Q: What does DFT-r2SCAN give for TiPd5Au2 [P4/mmm]?
A: The mean atomic volume is 15.5 Å^3/atom.

Task: estimate the PET-OMat-S (machine-learned potential) result for Rb2MgZn2Se4 [C2/m].
Answer: lowest zone-centre optic mode frequency (negative when imaginary) 18.86 cm-1

Task: estimate the r²SCAN+rVV10 result for amorphous Al18.2Si13.8Zr4.4O63.6 (remark: a learned potential made the glass; this method failed its lab check; its conductivities tend to be low).
Answer: κAF(300 K) 0.978 W/(m K) and α(300 K) 0.468 mm²/s

Q: What does DFT-r2SCAN give for Be4B6O12S [I-43m]?
A: The mean atomic volume is 8.0 Å^3/atom.